Compound, Symmetry, Theory, Result
Cu₃Sr₂O₅, Cmmm, DFT (PBEsol), volume of the unit cell (Z = 2) 258.8 Å³
NiCo₃B₄, Pm, r2SCAN meta-GGA, volume of the conventional unit cell 61.21 Å³; number of formula units Z 1
La2Sc2GeSi, I4mm, DFT (PBEsol), unit cell volume 294.7 Å³; number of atoms in the cell 12; volume per atom 24.56 Å³
GaIn₃O₆, R32, DFT (PBEsol), unit cell volume (hexagonal axes) 718.6 Å³; number of atoms in the cell 60; volume per atom 11.98 Å³
ZnPbSe₂, Cm, PET-OMAD-S (machine-learned potential), cell volume V (Z = 4) 449.2 Å³
hexagonal dinickel phosphide, -, PW91, conventional cell volume (Z = 3) 101.6 Å³; volume per atom 11.29 Å³
silicon ditelluride, P3̄m1, vdW-DF-cx, cell volume V (3 atoms) 80.37 Å³
beryllium silicate, P1̄, r2SCAN meta-GGA, unit cell volume (42 atoms) 371.3 Å³
AlGeSi₆, R3, PET-OMat-S (machine-learned potential), volume of the conventional unit cell (hexagonal axes) 461.6 Å³; number of atoms in the cell 24
Rh₃F₄, P3̄, r2SCAN meta-GGA, volume of the unit cell 255.8 Å³; number of formula units Z 3; volume per atom 12.18 Å³
KVS2, R-3m, r2SCAN meta-GGA, unit cell volume (hexagonal axes) 249.6 Å³; number of formula units Z 3
BaNaBiS3, P21/m, MACE-MPA-0 (machine-learned potential), conventional cell volume 334.3 Å³; number of formula units Z 2
SnPbSSe, R3m, WC, "cell volume V (hexagonal axes, Z = 3) 318.8 Å³"
Cs₃ClBr₂, P6̄m2, DFT (PBE), cell volume V 289.3 Å³; number of atoms in the cell 6
TaAs, P-62m, HSEsol, unit cell volume 115.8 Å³; number of formula units Z 3
lithium tetrafluoroantimonate, P2₁/c, r²SCAN+rVV10, volume of the unit cell 344.9 Å³; number of atoms in the cell 24